{"compound": "As₄BeMgSn₂", "space_group": "I-4, no. 82", "system": "C-on-As substitution (C_As), in the growth regime where the defect forms most readily", "method": "r²SCAN+rVV10 with HSE06 band edges", "energy of defect formation with the Fermi level at the gap centre [eV]": 2.42}
{"compound": "Ba₂P₂S₆", "space_group": "P2₁/c, no. 14", "system": "Se-on-S substitution (Se_S), Wyckoff position 4e (0.31, 0.53, 0.25), at the chemical potential limit most favorable to the defect", "method": "r²SCAN+rVV10 with HSE06 band edges", "remark": "further charges may be stable", "energy of defect formation with the Fermi level at the gap centre [eV]": 0.05}